Computed values

Within r2SCAN, KAlSiS4 (P4/nbm, no. 125) is found to have a conventional cell volume of 370.4 Å³ and a number of atoms in the cell of 14.
CNH6F (R3m, no. 160) was studied in HSE06+D3, where its conventional cell volume (hexagonal axes, Z = 3) equals 220.5 Å³ and its volume per atom equals 8.166 Å³.